{"formula": "SrErAu₂Ga₂ intermetallic", "sg": "P3̄m1, #164", "xc": "GGA-PBEsol", "net moment [μB/atom]": 0.4}